Computed values

When Hf3CS3 [P2_1/m, No. 11] is calculated with r2SCAN meta-GGA, the E above hull is 12 meV/atom, the crystal binding energy relative to isolated atoms is 6.69 eV per atom, the electronic density of states at the Fermi level N(EF) is 0.19 per eV per atom, the Sommerfeld constant without mass enhancement is 3.15 mJ/(mol K²), the theoretical density is 8.64 g/cc and the formation energy with SOC is -1.608 eV per atom.
When Al2WMo [Fm-3m] is calculated with PBEsol+DMFT, the electronic specific heat coefficient is 12.652 mJ/(mol K²).
When YMg4Ga2 [Cmmm, No. 65] is calculated with r2SCAN meta-GGA, the E above hull is 28 meV/atom, the crystal binding energy relative to isolated atoms is 2.68 eV per atom, the electronic density of states at the Fermi level N(EF) is 0.37 per eV per atom, the Sommerfeld constant without mass enhancement is 6.09 mJ/(mol K²) and the theoretical density is 3.58 g/cc.
When Ca2Au6Si [Fm-3m, No. 225] is calculated with r2SCAN meta-GGA, the E above hull is 57 meV/atom, the crystal binding energy relative to isolated atoms is 3.81 eV per atom, the electronic density of states at the Fermi level N(EF) is 0.32 per eV per atom, the Sommerfeld constant without mass enhancement is 6.75 mJ/(mol K²), the theoretical density is 11.69 g/cc and the formation energy with SOC is -0.540 eV per atom.
When AgIn(SeO4)2 [C2/m, No. 12] is calculated with r2SCAN meta-GGA, the isochoric molar heat capacity at 50 K is 61 J/(mol K), the isochoric molar heat capacity at 100 K is 119 J/(mol K), the isochoric molar heat capacity at 200 K is 186 J/(mol K), the isochoric molar heat capacity at 298 K is 224 J/(mol K), the isochoric molar heat capacity at 600 K is 272 J/(mol K) and the isochoric molar heat capacity at 1000 K is 289 J/(mol K).
When SrRhAgGe [P4/nmm] is calculated with r2SCAN meta-GGA, the E above hull is 94 meV/atom, the crystal binding energy relative to isolated atoms is 4.04 eV per atom, the electronic density of states at the Fermi level N(EF) is 0.44 per eV per atom, the Sommerfeld constant without mass enhancement is 4.12 mJ/(mol K²) and the theoretical density is 6.74 g/cc.
When amorphous Co64B27P9 is calculated with r2SCAN meta-GGA (remark: a learned potential made the glass), the S_vib(300 K) is 2.68 k_B per atom and the zero-point vibrational energy is 55.7 meV/atom.
We ran r2SCAN meta-GGA on LuNiSi2 [Cmcm, No. 63] and found that its E above hull is 0.0 meV/atom, its crystal binding energy relative to isolated atoms is 5.39 eV per atom, its electronic density of states at the Fermi level N(EF) is 0.31 per eV per atom, its Sommerfeld constant without mass enhancement is 2.96 mJ/(mol K²) and its theoretical density is 7.81 g/cc.